Simulation summary

## Ru3Cu2 (space group R-3m)
HSE06 results
cell volume V (hexagonal axes): 195.3 Å³
number of atoms in the cell: 15

## HfRh2Pt (space group P4/mmm)
r2SCAN results
unit cell volume: 61.20 Å³
number of atoms in the cell: 4
volume per atom: 15.30 Å³

## TaNb4B4 (space group I4/m)
r2SCAN results
conventional cell volume: 239.8 Å³
number of atoms in the cell: 18
volume per atom: 13.32 Å³

## CsCl-type rhodium aluminide
r2SCAN results
volume of the conventional unit cell: 26.40 Å³
number of formula units Z: 1

## C15 LaPt2 (space group Fd-3m)
HSE06 results
cell volume V: 475.2 Å³
number of atoms in the cell: 24
volume per atom: 19.80 Å³

## SiPt (space group I-4m2)
SCAN results
unit-cell volume: 60.45 Å³
number of formula units Z: 2

## CeNiSi (space group I41md)
HSE06 results
unit cell volume (Z = 4): 217.8 Å³
volume per atom: 18.15 Å³

## BaZnF4 (space group Cmc21)
RPBE results
cell volume: 399.1 Å³
number of atoms in the cell: 24